First-principles data

[r2SCAN+rVV10] tetragonal Zr3GeO8 (101)/hexagonal Ti (0001) (remark: this method missed its lab check): film material's bulk static relative permittivity normal to the interface = 24.4, optical dielectric constant of the film's bulk crystal along the film normal = 4.86
[r2SCAN+rVV10] orthorhombic YF3 (010)/body-centered cubic Mo (110) (remark: this method missed its lab check): film material's bulk static relative permittivity normal to the interface = 8.93, optical dielectric constant of the film's bulk crystal along the film normal = 2.59
[r2SCAN+rVV10] Pnma CaZrO3(010) on Fm-3m Pd(100) (remark: this method missed its lab check): film material's bulk static relative permittivity normal to the interface = 49.4, optical dielectric constant of the film's bulk crystal along the film normal = 4.23
[r2SCAN+rVV10] orthorhombic AlGaN2 (010)/orthorhombic NiSi (011) (remark: this method missed its lab check): film material's bulk static relative permittivity normal to the interface = 8.62, optical dielectric constant of the film's bulk crystal along the film normal = 4.74